Computed values

At the r2SCAN+D4 level, N1 O3 P1 Zr1 [Cc, monoclinic] shows a unit cell volume (Z = 4) of 260.4 Å³ and a volume per atom of 10.85 Å³.
According to r²SCAN, calcite-type scandium borate has a unit cell volume (hexagonal axes, 30 atoms) of 300.6 Å³.